With rev-vdW-DF2, we obtain for CH2ClF (P21, no. 4) a net magnetization of 0.00 Bohr magnetons per atom. With DFT (r2SCAN), we obtain for Hf3Zr3IrSb2 (P-62m) an interband part of Im ε(ω) at a photon energy of 0.5 eV of 45, an interband part of Im ε(ω) at a photon energy of 0.75 eV of 36, an interband part of Im ε(ω) at a photon energy of 1 eV of 26, an interband part of Im ε(ω) at a photon energy of 1.25 eV of 27, an interband part of Im ε(ω) at a photon energy of 1.5 eV of 27 and an interband part of Im ε(ω) at a photon energy of 2 eV of 22.